tungsten manganese silicide (W2Mn3Si) (space group No. 166)
functional: r²SCAN
elastic constant (C11): 478 GPa
elastic constant (C12): 152 GPa
elastic constant (C13): 127 GPa
elastic constant (C33): 503 GPa
elastic constant (C44): 141 GPa
elastic constant (C14): 2.9 GPa

calcium palladium germanide (Ca3Pd4Ge4) (space group No. 71)
functional: r²SCAN
remark: without LO-TO splitting
highest zone-center phonon frequency: 254 cm⁻¹

NiPSe (space group P3m1), on the lattice of NiPTe
functional: MS2
density of states within about 0.2 eV of the Fermi level: 0.287 states/eV per atom
mean Fermi velocity: 6.678 10⁵ m/s

cesium rubidium potassium hydride (CsRb2KH4) (space group No. 123), under biaxial strain of -3% in the (001) plane
functional: HSE
calculated band gap: 3.16 eV

tantalum monoboride (010)/SrPd5(10-10)
functional: r²SCAN+rVV10
work of separation: 5.30 J/m²
shortest distance across: 2.32 Å
contact potential: -0.83 eV

LiRb2AsO4 (space group No. 36), hole-type charge carriers
functional: r²SCAN with spin–orbit coupling
remark: The holes are so heavy that they may hop rather than move in bands, which the calculation assumes
Seebeck coefficient at 600 K (doping 1e+18 per cm³): 800 μV/K
Seebeck coefficient at 600 K (doping 1e+19 per cm³): 602 μV/K
Seebeck coefficient at 600 K (doping 1e+20 per cm³): 404 μV/K
Seebeck coefficient at 600 K (doping 1e+21 per cm³): 207 μV/K

GeAs4Se7 (10-12) surface (space group No. 164), top layer Se, then AsSe, from the bulk band edges
functional: r²SCAN+rVV10
surface ionization energy: 5.03 eV

strontium calcium oxide (Sr2CaO3) (space group No. 70)
functional: r²SCAN
highest polar longitudinal frequency: 507 cm-1

HfZr6In5 (space group P2/m)
functional: r²SCAN
plasma frequency: 2.23 eV
rms Fermi velocity: 2.27 ×10⁵ m/s
resistivity times mean free path: 24.0 ×10⁻¹⁶ Ω m²
lowest plasma frequency: 1.99 eV
highest plasma frequency: 2.51 eV
resistivity times mean free path along best axis: 20.8 ×10⁻¹⁶ Ω m²

intermetallic MoNiIr (space group No. 44)
functional: r²SCAN
interband ε2 (3 eV): 30
interband ε2 (5 eV): 11

zinc nitride (ZnN6) (space group No. 14), uniaxial strain ε = -0.75% along [010]
functional: r²SCAN+D3(BJ)-ATM
remark: doubtful: the cell isn't fully relaxed
calculated smallest direct gap: 4.289 eV

titanium monosilicide on a 3C-SiC(001) substrate
functional: r²SCAN with HSE06 band edges
remark: this method failed its lab check
electron barrier: 0.36 eV
hole barrier: 1.86 eV

HfNbRu2 (space group P4/mmm)
functional: r²SCAN
electrons per atom (filled shells, Hf 5d): 2.9
band centre from the Fermi level (filled shells, Hf 5d): -3.50 eV
electrons per atom (filled shells, Nb 4d): 4.0
band centre from the Fermi level (filled shells, Nb 4d): -3.42 eV
electrons per atom (filled shells, Ru 4d): 7.3
band centre from the Fermi level (filled shells, Ru 4d): -3.39 eV

lanthanum ruthenium palladium carbide (La2RuPdC) (space group No. 123), 99Ru Mössbauer spectrum
functional: r²SCAN
isomer shift against Ru metal (Ru): 0.10 mm/s
quadrupole coupling (Ru): -2.56 mm/s
field gradient Vzz (Ru): -33.0 ×10²¹ V/m²
field gradient's asymmetry (Ru): 0.00

nickel platinum chromium oxide (NiPtCrO6) (space group No. 163)
functional: r²SCAN+U
magnetisation: 0.26 T
spin polarisation at Fermi level: -100 %

TaW (space group Fd-3m), interstitial B
functional: r²SCAN
volume that one added B atom takes up: 10.0 Å³
change of the cell's net moment with one B atom added: 0.00 μB

GaIn3TeSe3 (space group No. 160)
functional: TM
remark: doubtful: it includes the strain energy of another functional's geometry
formation energy: -0.41 eV per atom

Sr4BiAs (space group Cmcm)
functional: PET-OMAD-S (machine-learned potential)
remark: without LO-TO splitting
highest zone-center phonon frequency: 154 cm⁻¹

CoNbO4 (space group C2/m), (100) surface, ending in O over Nb, from the bulk band edges
functional: r²SCAN+U
surface electron affinity: 7.62 eV

MnP-type platinum monogermanide (space group No. 62)
functional: r²SCAN
root-mean-square Fermi velocity: 7.44 10⁵ m/s
plasma frequency along a: 4.38 eV
plasma frequency along b: 4.94 eV
plasma frequency along c: 4.29 eV

ReTaHf2S4Se4 (space group No. 12)
functional: rVV10
bulk modulus: 41 GPa

Na2ScCrS4 (space group P2/m)
functional: r²SCAN
electron mass (along b): 0.73 m_e
electron mass (at 6° from the normal to the bc plane): 1.2 m_e
electron mass (at 6° from c): 3.0 m_e

intermetallic Ba4NiGa3 (space group No. 25)
functional: r²SCAN
unscreened plasma energy of free electrons: 2.16 eV
least unscreened plasma energy over polarisations: 1.20 eV
lowest plasmon: 9.04 eV
sunlight absorbed by an opaque piece: 50 %
daylight through a 10 nm film: 30 %
width of hyperbolic range: 0.00 eV

BaGa2GeO6 (space group R3), R3 order with 33% unlike pairs
functional: GGA-PBEsol
energy relative to the R-3 order with 67% unlike pairs: 76.23 meV/atom